Compound, Symmetry, Case, Theory, Result
ordered SnS1.5Se0.5, "Cm, monoclinic", "isolated sheet, 4L", PET-MAD-S 1.6+D3(BJ) (machine-learned potential), energy of cleavage 0.31 J/m^2
BaSr, Pm-3m, -, "r2SCAN, quasi-harmonic to first order", direction-averaged linear expansion coefficient αL(300 K) computed with the r2SCAN functional 23.9 ppm/°C; mode-averaged Grüneisen parameter at 300 K calculated with the r²SCAN functional 0.97; isochoric temperature derivative of pressure at 300 K from r2SCAN 0.68 MPa/K